DFT results

Nb3WC4 in R-3m, (11-20) surface, 6.3 Å film / PBEsol (remark: doubtful) / density of states within about 0.2 eV of the Fermi energy 0.548 states/eV per atom
TaWSi4 in P4/mmm / r²SCAN+rVV10 / compression modulus 216 GPa
Na2ZnGe2S6 in Cc / r²SCAN (remark: signs depend on the cell's orientation) / piezoelectric constant e31 -0.06 C/m² / piezoelectric constant e32 -0.18 C/m² / piezoelectric constant e33 -0.06 C/m² / piezoelectric constant e35 0.30 C/m²
YPdAl4Ge2 in R-3m / r²SCAN / EFG tensor eigenvalue V_zz for Ge -1.67 ×10²¹ V/m² / Ge quadrupolar asymmetry parameter η_Q 0.00 / magnitude of the Ge quadrupole coupling constant 7.91 MHz / highest Ge NQR frequency 1.32 MHz
K2PdF3Cl in Amm2 / WC / enthalpy of formation -2.0 eV per atom
Co4HfNbSi4 in Cmmm, +2.4% uniaxial strain along [100] / WC / calculated band gap 0.0 eV
W3Ni in Pm-3n / PBEsol+DMFT / long-time d-shell moment in the paramagnet (maximum over sites) 0.101 Bohr magnetons / largest equal-time local magnetic moment of any d shell 1.091 Bohr magnetons / quasiparticle mass enhancement 1/Z 1.111
HgBeS2 in Pna2_1, calculated at 300 K / r²SCAN / median free path ℓ of the phonons that carry heat 32 nm / median heat-carrier speed 1.9 km s⁻¹ / median relaxation time τ of the heat carriers 20 ps